crystal & symmetry & theory & cell volume (hexagonal axes, 30 atoms) [Å³] \\
\hline
ilmenite-type ZnSnO3 & R-3 & PET-OMat-S (machine-learned potential) & 357.8 \\